Computed values

r²SCAN gives CdCaF4 in P4/mmm, no. 123 a fluorine electric field gradient (Vzz) of -2.29 ×10²¹ V/m² and an electric field gradient asymmetry η at the fluorine nucleus of 0.92.
r²SCAN predicts that Co2Mg3La9 in P-3m1, no. 164 has a cobalt electric field gradient (Vzz) of -0.15 ×10²¹ V/m², an electric field gradient asymmetry η at the cobalt nucleus of 0.00, a Co NQCC (absolute value) of 1.52 MHz and a Co NQR frequency ν_NQR (highest line) of 0.325 MHz.